SrAu4In in F-43m | DFT-r2SCAN | conventional cell volume (Z = 4): 511.7 Å³
Heusler Co2FeGe in Fm-3m | DFT (LDA) | volume of the conventional unit cell: 173.7 Å³ | number of formula units Z: 4
L12 PdAu3 in Pm-3m | DFT-PBEsol | unit cell volume (4 atoms): 65.34 Å³
Th2GeSi3 in Imm2 | DFT-HSE06 | volume of the conventional unit cell: 252.5 Å³ | number of formula units Z: 2
K4H2SeSI2 in Pm | TM | conventional cell volume: 310.0 Å³ | number of formula units Z: 1 | volume per atom: 31.00 Å³
RuOCl2F in C2/m | r2SCAN+rVV10 | unit-cell volume (20 atoms): 367.6 Å³
Sr2WO4S in P-1 | DFT-r2SCAN | volume of the conventional unit cell (48 atoms): 878.9 Å³
Cd3TeS2 in P3m1 | r2SCAN+rVV10 | unit cell volume: 167.9 Å³ | number of formula units Z: 1